Calculations on ordered Sr0.5Ca0.5O (space group Fd-3m, No. 227) with DFT-r2SCAN yield a unit cell volume of 988.2 Å³ and a number of atoms in the cell of 64. Calculations on Y3ScAl2N6 (space group C2, No. 5) with DFT-PBE yield a unit cell volume (24 atoms) of 296.1 Å³ and a volume per atom of 12.34 Å³. Calculations on Au3SnSb2 (space group Fmmm, No. 69) with DFT-HSE06 yield a unit-cell volume of 558.2 Å³ and a number of atoms in the cell of 24. Calculations on ordered GaP0.25Sb0.75 (space group Cm, No. 8) with DFT-PBEsol yield a cell volume of 420.5 Å³ and a number of atoms in the cell of 16. Calculations on LiCd2AlSe4 (space group I-4, No. 82) with DFT-PBEsol yield a unit cell volume (Z = 2) of 403.0 Å³ and a volume per atom of 25.19 Å³. Calculations on Na3Er4CuPd24O32 (space group Imm2, No. 44) with DFT-HSE06 yield a cell volume V (128 atoms) of 1498 Å³. Calculations on Sr3LaScN4 (space group P21/c, No. 14) with DFT-r2SCAN yield a unit cell volume of 708.1 Å³ and a number of atoms in the cell of 36. With r2SCAN+rVV10, we obtain for Bi2Te3 (space group C2/m) a unit-cell volume (20 atoms) of 696.4 Å³. With DFT-HSE06, we obtain for KNa2P (space group Fm-3m) a cell volume of 373.8 Å³, a number of formula units Z of 4 and a volume per atom of 23.36 Å³. With DFT-r2SCAN, we obtain for Si3O6I (space group R-3m) a conventional cell volume (hexagonal axes) of 1042 Å³ and a number of atoms in the cell of 60. With optB86b-vdW, we obtain for beryllium monosulfide (space group P63/mmc, No. 194) a cell volume V of 49.49 Å³ and a number of atoms in the cell of 4. Calculations on Y2Zr5O13 (space group P1, No. 1) with DFT-r2SCAN yield a unit cell volume of 240.8 Å³ and a number of atoms in the cell of 20. Calculations on Sr2PdAs (space group Pmmn) with DFT-r2SCAN yield a cell volume V (8 atoms) of 225.4 Å³. With DFT-PBEsol, we obtain for NbRhPtCu (space group I-4m2, No. 119) a conventional cell volume (8 atoms) of 113.9 Å³. With optB88-vdW, we obtain for HfZr2N3 (space group I4/mmm, No. 139) a unit-cell volume of 143.8 Å³ and a number of atoms in the cell of 12. Calculations on SmBiAl2Mo2O12 (space group P21) with r2SCAN+U yield a cell volume of 411.1 Å³ and a number of formula units Z of 2.